Calculated properties

LiAlSnPbO6 [R3]
functional: DFT (r2SCAN)
unit cell volume (hexagonal axes, Z = 3): 333.4 Å³

LaBiTe [P4/nmm]
functional: r2SCAN+rVV10
volume of the conventional unit cell (6 atoms): 195.2 Å³